First-principles data

Formula & Symmetry & Functional & Remark & Result \\
\hline
NbW6 & C2/m & DFT (PBEsol) & - & unit-cell volume (14 atoms) 222.2 Å³ \\
Al2Se3 & Pna21 & HSEsol & - & unit-cell volume 490.2 Å³; number of atoms in the cell 20 \\
Sn$_3$MnTi$_5$ & P6$_3$/mcm & DFT (PBE) & - & unit-cell volume (18 atoms) 323.5 Å³ \\
CuNCO & Cmcm & r²SCAN+D3(BJ) & doubtful & unit-cell volume 201.8 Å³; number of atoms in the cell 16 \\
cubic SrTiO3 & Pm-3m & DFT (PBEsol) & - & unit-cell volume (5 atoms) 59.68 Å³ \\
AlNO$_4$ & I-4 & DFT (PBE) & - & unit-cell volume 136.2 Å³; number of atoms in the cell 12 \\
Ga$_6$CoBa & P4/mmm & DFT (PBEsol) & - & unit-cell volume 149.0 Å³; number of atoms in the cell 8 \\
AuCu$_5$ & P4/mmm & r2SCAN meta-GGA & - & unit-cell volume 75.30 Å³; number of formula units Z 1 \\
Zn$_2$Ag$_5$Ca & Immm & r2SCAN meta-GGA & - & unit-cell volume 307.8 Å³; number of atoms in the cell 16 \\
PtCd8 & I4/mmm & PET-OMAD-S (machine-learned potential) & - & unit-cell volume (18 atoms) 348.7 Å³ \\
In$_3$AgAs$_2$Te$_2$ & P-4m2 & HSEsol & - & unit-cell volume 240.9 Å³; number of atoms in the cell 8; volume per atom 30.11 Å³ \\
rhombohedral NbNaO$_3$ & R3c & DFT (PBEsol) & - & unit-cell volume (hexagonal axes) 358.9 Å³; number of atoms in the cell 30 \\
Ga$_3$PSb$_2$ & I-4m2 & revPBE & - & unit-cell volume 334.5 Å³; number of atoms in the cell 12 \\
Ti$_3$HfP$_2$ & I4mm & SevenNet-0 (machine-learned potential) & - & unit-cell volume 185.2 Å³; number of formula units Z 2 \\
SnGeTe2 & P4/mmm & PET-OMat-S (machine-learned potential) & - & unit-cell volume 120.2 Å³; number of formula units Z 1 \\
AlBP$_2$ & R3m & PET-MAD-S 1.6 (machine-learned potential) & - & unit-cell volume (hexagonal axes, Z = 3) 191.0 Å³ \\
RbCuZnS2 & Cmme & r2SCAN meta-GGA & - & unit-cell volume (Z = 4) 464.4 Å³ \\
bcc In & - & PBE+D3 & - & unit-cell volume 53.98 Å³; number of atoms in the cell 2 \\
Ti$_2$HfBa$_3$O$_9$ & Amm2 & SevenNet-l3i5 (machine-learned potential) & - & unit-cell volume 422.2 Å³; number of formula units Z 2; volume per atom 14.07 Å³ \\
Zn2STe & R3m & Stillinger-Weber (force field) & - & unit-cell volume (hexagonal axes) 291.3 Å³; number of formula units Z 3 \\
ZnSiO$_3$ & Ibam & r2SCAN meta-GGA & doubtful: a label or description may not fit the structure that was computed & unit-cell volume (40 atoms) 557.1 Å³; volume per atom 13.93 Å³ \\
Pb$_2$CGe & P3m1 & DFT (PBEsol) & - & unit-cell volume (16 atoms) 390.4 Å³ \\
γ-tungsten oxide (W$_{18}$O$_{49}$) & - & DFT-LDA & - & unit-cell volume 864.3 Å³; number of formula units Z 1 \\
MnK$_2$GeCl$_6$ & P-1 & r²SCAN+U+rVV10 & - & unit-cell volume (10 atoms) 257.0 Å³ \\